First-principles data

Within PET-OMAD-S (machine-learned potential), Pd5PtGe3 (space group Amm2) is found to have a cell volume of 265.5 Å³ and a number of atoms in the cell of 18.
Within HSEsol, Hf2ZrIr6Pt3 (space group C2/m) is found to have a cell volume of 362.2 Å³, a number of formula units Z of 2 and a volume per atom of 15.09 Å³.
Within r2SCAN+rVV10, LiCoF4 (space group P2_1/c) is found to have a cell volume (Z = 2) of 125.4 Å³ and a volume per atom of 10.45 Å³.
SrCdF4 (space group Cmc2_1) was studied in WC (remark: doubtful: it relaxed to a cell whose proportions differ from the given one's by over 8%), where its cell volume equals 355.2 Å³, its number of atoms in the cell equals 24 and its volume per atom equals 14.80 Å³.
Within PET-OMAD-S+D3(BJ) (machine-learned potential), α-cesium lead iodide is found to have a cell volume (Z = 1) of 231.8 Å³.
Y3C (space group Immm) was studied in r2SCAN+rVV10, where its cell volume equals 206.2 Å³ and its number of formula units Z equals 2.
Within SevenNet-0 (machine-learned potential), BaLaCu2Bi2 (space group P-3m1) is found to have a cell volume (Z = 1) of 172.8 Å³.
Within r2SCAN+rVV10, LiMgAs (space group R-3m) is found to have a cell volume (hexagonal axes, Z = 6) of 353.0 Å³.
Within r2SCAN, NaCl-type radium oxide is found to have a cell volume of 188.2 Å³ and a number of formula units Z of 4.
Within r2SCAN, CrNi5Cu2 (space group I4/mmm) is found to have a cell volume of 175.2 Å³ and a number of formula units Z of 2.
Zr2FeH5 (space group P4/ncc) was studied in r2SCAN, where its cell volume (Z = 4) equals 270.7 Å³.
Within PBEsol, Au6Pt5 (space group Immm) is found to have a cell volume (22 atoms) of 370.1 Å³ and a volume per atom of 16.82 Å³.
CaCu5-type LaNi5 (space group P6/mmm) was studied in PBEsol, where its cell volume (Z = 1) equals 82.04 Å³.
Within PET-MAD-S 1.6 (machine-learned potential), shandite-type Pd3Pb2S2 is found to have a cell volume (hexagonal axes, 21 atoms) of 438.6 Å³.
Within r2SCAN+rVV10, Fr2RbBr3 (space group P-3m1) is found to have a cell volume (Z = 1) of 278.8 Å³.
Se (selenium) (space group C2/m) was studied in LDA, where its cell volume (4 atoms) equals 100.7 Å³.
Within PET-OMat-S (machine-learned potential), GaInP2 (space group P3m1) is found to have a cell volume of 94.59 Å³ and a number of formula units Z of 1.
AgH (silver hydride) (space group P6_3/mmc) was studied in r2SCAN, where its cell volume equals 41.57 Å³, its number of formula units Z equals 2 and its volume per atom equals 10.39 Å³.
Mg6LaSc (space group P4/mmm) was studied in r2SCAN, where its cell volume equals 196.3 Å³ and its number of formula units Z equals 1.
CsCuPo (space group C2/m) was studied in r2SCAN+rVV10, where its cell volume equals 434.4 Å³ and its number of formula units Z equals 4.
Within PET-OMat-S (machine-learned potential), V4GePN2 (space group P-6m2) is found to have a cell volume (Z = 1) of 91.47 Å³ and a volume per atom of 11.43 Å³.
Sc3AgAl2 (space group P4/mmm) was studied in PBEsol, where its cell volume equals 114.4 Å³ and its number of formula units Z equals 1.
SnSi2 (space group Imma) was studied in SevenNet-l3i5 (machine-learned potential), where its cell volume (Z = 4) equals 296.5 Å³ and its volume per atom equals 24.71 Å³.
CrFeAl4 (space group P4/mmm) was studied in r2SCAN, where its cell volume (6 atoms) equals 80.04 Å³.